Simulation summary

| Formula | Symmetry | Theory | Result |
|---|---|---|---|
| lutetium telluride (Lu8Te) | #189 | r2SCAN+rVV10 | volume of the conventional unit cell 251.4 Å³; number of formula units Z 1 |
| Ni-Au compound Ni3Au | #44 | EAM (force field) | cell volume (8 atoms) 100.3 Å³ |
| cubic Mn3B7O13Cl boracite | - | r2SCAN+U | conventional cell volume 1839 Å³; number of formula units Z 8; volume per atom 9.580 Å³ |
| lithium bismuth selenide (LiBiSe2) | #166 | vdW-DF-C09 | volume of the unit cell (hexagonal axes, Z = 3) 284.6 Å³; volume per atom 23.72 Å³ |